First-principles data

optPBE-vdW run on orthorhombic Ba2Br5 (Ibam), -0.75% biaxial strain parallel to (001) finished: cell volume per atom = 33.3 Å3/atom
DFT-r2SCAN run on tetragonal Li2ThPt2 (I4/mmm) finished: cell volume per atom = 19.0 Å3/atom
DFT-HSE06 run on tetragonal RhCu2Ga (P4/mmm) finished: cell volume per atom = 12.9 Å3/atom
SCAN+rVV10 run on tetragonal V3Te2 (I4/mmm) finished: cell volume per atom = 19.0 Å3/atom